r2SCAN+U predicts that Cr₂TiO₄ (No. 141) (at 300 K) has a median mean free path of heat carriers of 14 nm, a median v_g (heat carriers) of 3.1 km s⁻¹ and a median τ of heat-carrying phonons of 5.0 ps.
r²SCAN predicts that AuRhS2 (R-3m) (at 600 K) has a median mean free path of heat carriers of 34 nm, a median v_g (heat carriers) of 2.8 km s⁻¹ and a median τ of heat-carrying phonons of 12 ps.